Calculated properties

compound & space group & functional & theoretical minimum vertical gap between the valence and conduction bands [eV] \\
\hline
calcium selenate & Cmcm, orthorhombic & r2SCAN meta-GGA & 5.06 \\